We ran rigid-ion Morse (force field) on Ba2 O6 Sn1 Zr1 [R-3, #148] and found that its cell volume V (hexagonal axes) is 431.9 Å³, its number of atoms in the cell is 30 and its volume per atom is 14.40 Å³.

We ran r2SCAN+rVV10 on B2 Ge1 Se5 [C2, #5] and found that its cell volume V is 320.8 Å³ and its number of formula units Z is 2.